Crystal & Space group & Method & Total magnetic moment per formula unit [Bohr magnetons] \\
\hline
Cd4TlAs3 & R-3m & r2SCAN & 0.00 \\